First-principles data

Conduction electrons in trigonal Mg2ZnO3 (P-3m1, no. 164) was studied in HSE06+SOC, where its thermopower at 900 K for a doping level of 1e+18 cm⁻³ equals -496 μV K⁻¹, its thermopower at 900 K for a doping level of 1e+19 cm⁻³ equals -300 μV K⁻¹ and its thermopower at 900 K for a doping level of 1e+20 cm⁻³ equals -126 μV K⁻¹.